First-principles data

r2SCAN+U shifted to the HSE06 gap gives monoclinic Li₂CoMn(PO₄)₂ in P2₁/m an onset of direct absorption at 1 per μm of 4.49 eV, a calculated onset above band gap of 0.09 eV, an onset of direct absorption at 10 per μm of 7.41 eV, a direct absorption at 589 nm of 0.00 per μm and an efficiency of an ideal solar cell 0.5 μm thick by direct absorption of 0.0 %.
r2SCAN+DMFT at 600 K with U = 3.1 eV, paramagnetic predicts that trigonal Mg₂VO₃ in P3̄m1 (u: 3.1, double counting: following, bands: r2scan, kelvin: 600) has a paramagnet's gap by DMFT of 1.74 eV, a paramagnet's largest lasting local moment along one axis by DMFT of 2.80 μB and a largest instantaneous local moment along one axis by DMFT of 2.90 μB.
r2SCAN + spin-orbit coupling predicts that rhombohedral InSn₄As₅ in R3m has a valence spin splitting of 45 meV, a conduction spin splitting of 0.00 meV and a conduction spin splitting coefficient α of 0.13 eV Å.
r²SCAN predicts that orthorhombic BaSm₂ZnO₅ in Pnma (at the r2SCAN+rVV10 geometry) has an electronic permittivity of 4.32.
r2SCAN+rVV10 with HSE06 band edges gives SiH on ZrS3 an electron barrier from the lower sheet into the upper of 1.975 eV.
r2SCAN+rVV10 predicts that P4₁2₁2 TeO₂(110) on top of Fm3̄m Mg₂Ge(111) has a work of separation of 1.04 J/m², a shortest distance across of 1.91 Å and an interface dipole of 1.01 eV.
PBEsol gives a neutral Ba vacancy (VBa) in hexagonal BaNi₃Zn₂ in P6/mmm (36-atom simulation cell) a density of states within about 0.4 eV of the Fermi level of 0.594 states/eV per atom.
r2SCAN+U+rVV10 gives tetragonal vanadyl molybdate (VMoO₅) in P4/n a mean on site force constant (V) of 500 N/m, a mean on site force constant (Mo) of 940 N/m and a mean on site force constant (O) of 274 N/m.
r²SCAN gives A15 Ti₃Pt (biaxial ε∥ = -2%, (111) plane) a lowest optical phonon at the zone centre (negative if imaginary) of 115.0 cm⁻¹.
mBEEF gives monoclinic Pt₃Ni₄ in C2/m a density of states within about 0.2 eV of the Fermi level of 0.906 states/eV per atom, a spin polarisation near the Fermi level of -64.25 % and a largest spin moment on one atom of 0.934 μB.
r²SCAN gives tetragonal Rh₃Ir in P4/mmm an electrons per atom (filled shells, Rh 4d) of 8.1, a band centre from the Fermi level (filled shells, Rh 4d) of -3.17 eV, an electrons per atom (filled shells, Ir 5d) of 7.8 and a band centre from the Fermi level (filled shells, Ir 5d) of -3.82 eV.
r2SCAN+rVV10 predicts that P6/mmm LaGa2(10-12) on P4/nmm SrHBr(001) (remark: this method failed a lab check: work of separation) has a work of separation of 0.49 J/m².
r²SCAN predicts that Zr2CoPdCu in P21/m has a nearest neighbours (Co–Co) of 2.37 Å, a nearest neighbours (Co–Cu) of 2.48 Å, a nearest neighbours (Zr–Co) of 2.62 Å and a nearest neighbours (Pd–Cu) of 2.68 Å.
r2SCAN+rVV10 gives monoclinic Eu(NH₃)₂Br₂ in C2/m a quadrupole coupling size (N) of 3.51 MHz, a highest NQR line (N) of 2.66 MHz, a field gradient Vzz (Br) of -4.58 ×10²¹ V/m², a field gradient's asymmetry (Br) of 0.39, a quadrupole coupling size (Br) of 34.2 MHz and a highest NQR line (Br) of 17.5 MHz.
r²SCAN predicts that Pd3Ag4Bi in I4/mmm has a states at the Fermi level of 0.35 per eV per atom.
r2SCAN + spin-orbit coupling gives tetragonal TaMnRu₂ in P4/mmm an orbital moments (spins along c, Ta) of -0.008 μB, an orbital moments (spins along c, Ru) of 0.001 μB, an orbital moments (spins along a, Ta) of -0.002 μB and an orbital moments (spins along a, Ru) of -0.008 μB.
r²SCAN predicts that monoclinic Ca₄SnS₅ in C2/m has a density of 3.09 g/cm³, an energy above competing phases of 39 meV/atom and a cohesive energy of 4.66 eV/atom.
PET-OMat-S (machine-learned potential) gives tetragonal MgB₂GeN₄ in I4̄2m a shear modulus (Hill average) of 133.1 GPa, a Young's modulus (Hill average) of 335.1 GPa, an elastic constant C11 of 334.0 GPa, an elastic constant C12 of 173.8 GPa, an elastic constant C13 of 161.5 GPa and an elastic constant C33 of 434.4 GPa.
r²SCAN predicts that Pd3In2S2 in R-3m has a unscreened plasma energy of free electrons of 2.50 eV, a least unscreened plasma energy over polarisations of 2.10 eV, a lowest plasmon of 12.48 eV, a sunlight absorbed by an opaque piece of 49 %, a daylight through a 10 nm film of 40 % and a width of hyperbolic range of 0.00 eV.
HSE06 + spin-orbit coupling gives the ZnTe₀.₉₃₇₅S₀.₀₆₂₅/Hg₀.₃₁₂₅Zn₀.₃₁₂₅Cd₀.₃₇₅Se₀.₈₁₂₅Te₀.₁₈₇₅ heterojunction (substrate: GaSb(001)) an electron barrier from the first layer into the second of -1.369 eV, a hole barrier from the first layer into the second of 0.373 eV, a calculated first layer's gap of 1.864 eV and a calculated second layer's gap of 0.868 eV.
r2SCAN+rVV10 shifted to the HSE06 gap gives tetragonal Rb₄PoSe in P4/mmm a refractive index at 589 nm (across c) of 2.05 and a refractive index at 589 nm (along c) of 2.06.
r2SCAN-L gives orthorhombic TaMoRuRh₅ in Pmm2 (remark: doubtful: it includes the strain energy of another functional's geometry) a formation energy of -0.3 eV per atom.
r2SCAN+rVV10 gives a (001)-oriented surface of monoclinic chromyl fluoride (CrO₂F₂) in P2₁/c (outermost layer F, subsurface O) a tensile surface stress averaged over directions of -0.2 N/m.
r²SCAN gives trigonal Ag₂InGaO₄ in P3̄m1 (T = 300 K) a cubic forces at classical thermal displacements percent of harmonic of 19, a four phonon percent of heat carrying phonons scattering of 15 and a tunnelling percent of conductivity of 2.